Calculated properties

compound; symmetry; method; bulk modulus [GPa]
Cs2LiVO4; Cmc21; r2SCAN+rVV10; 38
Li-Y-Au-Ga compound LiYAuGa; F-43m, No. 216; DFT (PBEsol); 71
Mo4CoP; I422; DFT (PBEsol); 288
zinc aluminum selenide Zn3Al2Se6; R3, No. 146; r2SCAN+rVV10; 49
Sc-Mg-In compound Sc6Mg5In; Cmmm, No. 65; DFT (r2SCAN); 55
La2ZnSi3; P-6m2; DFT (r2SCAN); 82
cesium gold scandium hydride Cs2AuScH6; Cm, No. 8; hybrid DFT (HSE06); 13
zirconium zinc arsenide Zr2ZnAs; Amm2, No. 38; DFT (r2SCAN); 129